Calculated properties

Task: estimate the r2SCAN+D3(BJ) result for BaCu₂Bi₄ (space group Cmmm) (at the lattice parameters of BaAu₂Bi₄) (remark: doubtful).
Answer: density of states within about 0.2 eV of the Fermi energy 0.444 states/eV per atom

Task: estimate the LDA result for YHfZr2N (space group P4/mmm) (on the lattice of ScHfZr2N).
Answer: density of states within about 0.2 eV of the Fermi energy 0.956 states/eV per atom

Task: estimate the OFR2 result for Pb₅C₄Ge (space group I4̄m2) (+1% biaxial strain parallel to (001), zero out-of-plane strain).
Answer: density of states within about 0.2 eV of the Fermi energy 0.140 states/eV per atom

Q: What does HSE06 give for palladium cobaltate (CoPdO₂) (space group R3̄m) (at the lattice parameters of RhPdO₂)?
A: The density of states within about 0.2 eV of the Fermi energy is 0.097 states/eV per atom.

Q: What does MN15-L give for PdAg₂Se (space group Cmcm) (-2.25% biaxial strain parallel to (001))?
A: The density of states within about 0.2 eV of the Fermi energy is 0.106 states/eV per atom.

Task: estimate the MS-B86bl result for IrCu (space group C2/m).
Answer: density of states within about 0.2 eV of the Fermi energy 1.077 states/eV per atom

Q: What does PBEsol give for the (010) surface of MoSi₃C₄ (space group Cm) (d_slab = 6.1 Å)?
A: The density of states within about 0.2 eV of the Fermi energy is 0.316 states/eV per atom.

Q: What does r2SCAN give for LaPdGa₅ (space group P4/mmm) (remark: doubtful)?
A: The density of states within about 0.2 eV of the Fermi energy is 0.421 states/eV per atom.

Q: What does MS2 give for A15 Nb3Si (space group Pm-3n) (+3% biaxial strain in the (001) plane, other dimensions held)?
A: The density of states within about 0.2 eV of the Fermi energy is 1.316 states/eV per atom.

Q: What does LDA (VWN) give for Ir₅In (space group P6̄2m) (at the lattice parameters of Pt₅In)?
A: The density of states within about 0.2 eV of the Fermi energy is 0.968 states/eV per atom.

Task: estimate the PBEsol result for Ga₃BN₃P (space group Cm) (under 3 GPa pressure).
Answer: density of states within about 0.2 eV of the Fermi energy 0.047 states/eV per atom

Q: What does HSE06 give for Ru4PdSi5 (space group P4/mmm)?
A: The density of states within about 0.2 eV of the Fermi energy is 0.141 states/eV per atom.

Q: What does PBEsol give for the (100) surface of TaMo10 (space group C2/m) (16.8 Å film)?
A: The density of states within about 0.2 eV of the Fermi energy is 0.696 states/eV per atom.

Q: What does optB88-vdW give for hexagonal MnFeGe (uniaxial strain ε = +3% along [11̄00])?
A: The density of states within about 0.2 eV of the Fermi energy is 0.820 states/eV per atom, the spin polarization near the Fermi level is -24.79 % and the largest atomic spin magnetic moment is 2.649 μ_B.

Task: estimate the vdW-DF-cx result for W₂IrCu (space group I4/mmm).
Answer: density of states within about 0.2 eV of the Fermi energy 1.058 states/eV per atom and average vF 3.246 10⁵ m/s

Q: What does LDA give for ordered ScSe₀.₅S₀.₅ (space group R3̄m)?
A: The density of states within about 0.2 eV of the Fermi energy is 0.481 states/eV per atom and the average vF is 4.434 10⁵ m/s.

Q: What does PBEsol give for ordered In₀.₇₅Ga₀.₂₅As (space group I4/mmm) (under 0.5 GPa pressure)?
A: The density of states within about 0.2 eV of the Fermi energy is 0.539 states/eV per atom.

Task: estimate the r2SCAN result for CoSi₂Al₆ (space group P6̄2m).
Answer: density of states within about 0.2 eV of the Fermi energy 0.191 states/eV per atom

Q: What does r2SCAN give for the (11-20) surface of Ag3Cu4 (space group R-3m) (4.1 Å film) (remark: doubtful: the k-mesh, or the interpolation on it, may be too coarse)?
A: The density of states within about 0.2 eV of the Fermi energy is 0.253 states/eV per atom.

Task: estimate the r2SCAN+SOC result for Ti₂TaWN₂ (space group P4mm).
Answer: density of states within about 0.2 eV of the Fermi energy 0.831 states/eV per atom

Q: What does vdW-DF give for LaFeSi₃ (space group I4mm) (-4.5% uniaxial deformation along [110], cell otherwise fixed)?
A: The density of states within about 0.2 eV of the Fermi energy is 0.447 states/eV per atom.

Task: estimate the r2SCAN result for Sc₄Ni₃In (space group R3̄m) (at the lattice parameters of Sc₄Pd₃In).
Answer: density of states within about 0.2 eV of the Fermi energy 0.657 states/eV per atom, GH 29.82 GPa, Young's modulus E in the Hill approximation 77.73 GPa, C11 105.9 GPa, C12 56.71 GPa and C13 39.10 GPa

Q: What does HSE06 give for Zr3PtRh2Zn3 (space group P-62m) (on the lattice of Zr3PtNi2Zn3)?
A: The density of states within about 0.2 eV of the Fermi energy is 0.536 states/eV per atom.

Task: estimate the HSEsol result for AuCu₄In (space group Cmmm) (at the lattice parameters of AuAg₄In).
Answer: density of states within about 0.2 eV of the Fermi energy 0.250 states/eV per atom

Task: estimate the HISS result for Ni₃AuSn₂ (space group P6/mmm).
Answer: density of states within about 0.2 eV of the Fermi energy 0.393 states/eV per atom

Q: What does HSE12s give for MgZr₂Au (space group P4mm)?
A: The density of states within about 0.2 eV of the Fermi energy is 0.311 states/eV per atom and the average vF is 5.859 10⁵ m/s.

Q: What does LDA (VWN) give for TaMo₂Si₂C₅ (space group P3m1)?
A: The density of states within about 0.2 eV of the Fermi energy is 0.576 states/eV per atom.

Task: estimate the LDA result for BaAg₂Al (space group Cmcm).
Answer: density of states within about 0.2 eV of the Fermi energy 0.634 states/eV per atom

Task: estimate the vdW-DF3-opt2 result for 3R-niobium disulphide (sheared by +2.25% between the [112̄0] and [11̄00] axes).
Answer: density of states within about 0.2 eV of the Fermi energy 0.928 states/eV per atom, average vF 2.298 10⁵ m/s, energy relative to the unstrained structure 1.738 meV atom⁻¹ and shear component of the stress tensor 1.303 GPa

Task: estimate the PBEsol result for CaCuFeGe2 (space group I-4m2) (+2.4% biaxial strain in the (001) plane, other dimensions held) (remark: not the ground state).
Answer: density of states within about 0.2 eV of the Fermi energy 0.672 states/eV per atom, spin polarization near the Fermi level -32.79 %, largest atomic spin magnetic moment 2.117 μ_B, energy relative to the unstrained structure 10.05 meV atom⁻¹ and avg. in-plane stress (+ = tension) 3.987 GPa

Q: What does PBEsol give for MnFe3Al2 (space group Cmmm) (at 2 GPa)?
A: The density of states within about 0.2 eV of the Fermi energy is 1.071 states/eV per atom, the spin polarization near the Fermi level is 41.90 % and the largest atomic spin magnetic moment is 1.644 μ_B.

Task: estimate the LDA result for AgPt₂Si (space group C2/m) (at the lattice parameters of RhPt₂Si).
Answer: density of states within about 0.2 eV of the Fermi energy 0.276 states/eV per atom